First-principles data

With DFT (r2SCAN), we obtain for ThRu2P2 in P4/nmm a magnetic moment per formula unit of 0.00 μB.
With r²SCAN+U, we obtain for La$_{4}$MgTi$_{3}$O$_{12}$ in P-1, triclinic a total magnetic moment per formula unit of 2.0 μB.